Computed values

When trigonal GeSSe (P3m1, no. 156) is calculated with LDA, the unit cell volume (Z = 3) is 184.4 Å³.

We ran optB86b-vdW on orthorhombic aluminum thiophosphate (P222, no. 16) and found that its unit cell volume is 299.0 Å³ and its number of atoms in the cell is 12.

When Sr3CaAg8 (C2) is calculated with GGA-PBEsol, the unit cell volume (24 atoms) is 575.8 Å³.

When Si4GeSn3 (Cm) is calculated with GFN1-xTB (tight binding), the unit cell volume (16 atoms) is 406.4 Å³.

We ran r²SCAN on tetragonal Sn₂Ag₃Cu₃ (P4mm, no. 99) and found that its unit cell volume (8 atoms) is 134.3 Å³ and its volume per atom is 16.78 Å³.

When K5Nb(CN)8 (P31m) is calculated with r²SCAN, the unit cell volume is 464.9 Å³ and the number of formula units Z is 1.

We ran GGA-PBEsol on tetragonal Ru₃Hf₂Y (P4/mmm, no. 123) and found that its unit cell volume is 103.8 Å³ and its number of atoms in the cell is 6.

We ran GGA-PBEsol on rhombohedral indium manganite (R3m, no. 160) (remark: not the ground state) and found that its unit cell volume (hexagonal axes) is 172.4 Å³, its number of formula units Z is 3 and its volume per atom is 11.49 Å³.

When rhombohedral GaBAsSb (R3m, no. 160) is calculated with GGA-PBE, the unit cell volume (hexagonal axes) is 253.1 Å³, the number of atoms in the cell is 12 and the volume per atom is 21.09 Å³.

When KRb3Li4Te4 (I4mm) is calculated with r²SCAN, the unit cell volume (24 atoms) is 768.3 Å³.

We ran r²SCAN on tetragonal AgSrSF (P4/nmm, no. 129) and found that its unit cell volume (8 atoms) is 150.7 Å³ and its volume per atom is 18.84 Å³.

When hexagonal Y₃CuS₃TeSe (P6̄, no. 174) is calculated with PET-OMat-S (machine-learned potential), the unit cell volume is 323.5 Å³, the number of formula units Z is 1 and the volume per atom is 35.94 Å³.

We ran SCAN+rVV10 on rhombohedral Lu₂TeS (R3̄m, no. 166) and found that its unit cell volume (hexagonal axes) is 271.2 Å³ and its number of formula units Z is 3.

We ran HSEsol on K2PdCl5 (P4/mmm) and found that its unit cell volume is 225.4 Å³, its number of atoms in the cell is 8 and its volume per atom is 28.18 Å³.

When chalcopyrite ZnSnP2 (I-42d) is calculated with r2SCANh, the unit cell volume (Z = 4) is 360.3 Å³.

When CsCl-type CdDy is calculated with r²SCAN, the unit cell volume (Z = 1) is 51.46 Å³.